Computed values

DFT-r2SCAN predicts that MgZnSe2 in P-6m2, no. 187 has a computed smallest direct gap of 0.529 eV.

r²SCAN+rVV10 predicts that amorphous ZnO-In2O3-SiO2-HfO2 (molar ratio 40.2:14.9:29.9:14.9) (remark: a learned potential made the glass) has a harmonic heat capacity (500 K) of 0.509 J/(g K) and a harmonic heat capacity (600 K) of 0.529 J/(g K).

r²SCAN + spin-orbit coupling predicts that holes in SrSnSi3O9 in P-6c2, no. 188 has a Seebeck coefficient at 300 K (doping 1e+18 per cm³) of 709 μV/K, a Seebeck coefficient at 300 K (doping 1e+19 per cm³) of 510 μV/K, a Seebeck coefficient at 300 K (doping 1e+20 per cm³) of 312 μV/K and a Seebeck coefficient at 300 K (doping 1e+21 per cm³) of 118 μV/K.

r²SCAN+rVV10 predicts that YSi(111) with a Tl(0001) overlayer has a work of separation of 1.13 J/m², a work of adhesion (at most twice the metal's surface energy) of 0.94 J/m², a contact angle of 0 degrees and a spacing of 2.51 Å.

HSE06+D3 gives Sn2GeSi in I-42d a net magnetic moment of 0.00 μB per atom.

r²SCAN shifted to the HSE06 gap gives AgRhF5 in C2/c, no. 15 a refractive index at 589 nm (nearly perpendicular to the bc plane) of 1.25, a refractive index at 589 nm (along b) of 1.75 and a refractive index at 589 nm (at 9° from c) of 2.08.

PET-OMat-S (machine-learned potential) gives InAu2Sb in R-3m (remark: doubtful: it relaxed to a cell whose proportions differ from the given one's by over 8%; without LO-TO splitting) a highest zone-center phonon frequency of 100 cm⁻¹.

HISS+SOC gives LaRhP in I41md (-0.8% uniaxial strain along [110]) a density of states within about 0.2 eV of the Fermi level of 0.364 states/eV per atom, an energy relative to the unstrained cell of 0.524 meV/atom and a uniaxial stress, positive in tension of -1.056 GPa.

HSE06 + spin-orbit coupling predicts that holes in MgTi2O5 in Cmc2_1, no. 36 has a Seebeck coefficient at 300 K (doping 1e+18 per cm³) of 690 μV/K, a Seebeck coefficient at 300 K (doping 1e+19 per cm³) of 492 μV/K, a Seebeck coefficient at 300 K (doping 1e+20 per cm³) of 297 μV/K and a Seebeck coefficient at 300 K (doping 1e+21 per cm³) of 123 μV/K.

r²SCAN+U+rVV10 gives RbMnPuCl6 in P-31c, no. 163 an energy above hull of 53 meV/atom, a density of 3.50 g/cm³ and a formation energy with spin-orbit coupling of -2.090 eV/atom.

r²SCAN+U gives CeEuAl3O7 in Cmm2 a net magnetic moment of 0.67 μB per atom.

MACE-MPA-0 (machine-learned potential) gives PdS in P63/mmc (+2% biaxial strain in the (0001) plane, other dimensions held) a lowest optical phonon at the zone centre (negative if imaginary) of 53.02 cm⁻¹.